(010)-oriented monoclinic P4S6 surface (P2_1/c) / r2SCAN+rVV10 / E_vac − E_VBM 6.0 eV
(001)-oriented double perovskite IrLa2LiO6 surface, terminated by 2 O, with LiIr beneath, from the bulk band edges / r²SCAN / E_vac − E_VBM 6.0 eV
(10-10)-oriented 8H-SZn surface, terminated by a half layer of Zn2S2, with Zn3S3 beneath, from the bulk band edges / r²SCAN / E_vac − E_VBM 6.6 eV [lab value: SZn (phase not stated): surface ionisation energy 7.5 eV (photothreshold)]
(110)-oriented orthorhombic CrCuS4Sn surface (Imma), terminated by a half layer of Cu, with S beneath, from the bulk band edges / r²SCAN / E_vac − E_VBM 5.5 eV
(100)-oriented monoclinic Al4As3InSb2 surface (C2), 18.8 Å film / GGA-PBEsol / E_vac − E_VBM 5.0 eV
PtSe4, two-dimensional structure / HSE / E_vac − E_VBM 5.3 eV
(110)-oriented tetragonal LiSe2Tl surface (I-42d), 6.3 Å film / HSE / E_vac − E_VBM 6.3 eV
scotlandite (O3PbS), (010) facet, 5.3 Å film / revTPSS / E_vac − E_VBM 6.2 eV
(001)-oriented monoclinic GaRbSe2 surface (C2/c) / r2SCAN+rVV10 / E_vac − E_VBM 5.0 eV
(11-3)-oriented double perovskite IrLa2MgO6 surface, O-terminated, with 3 O beneath, from the bulk band edges / r²SCAN / E_vac − E_VBM 4.5 eV
AuBa2P, film, in (110) orientation,, about 8 Å thick (on the ordered crystal's own axes), with As for the outermost P / HISS / E_vac − E_VBM 3.2 eV
(10-11)-oriented rhombohedral Nb2O8Sr3 surface (R-3m) / r2SCAN+rVV10 / E_vac − E_VBM 5.2 eV
(20-1)-oriented monoclinic Ga4O8Sn surface (C2/m) / r²SCAN / E_vac − E_VBM 8.1 eV
(121)-oriented triclinic CuC5N2H5I surface (P-1), I-terminated, with H and 2 H beneath, from the bulk band edges / HSE / E_vac − E_VBM 5.7 eV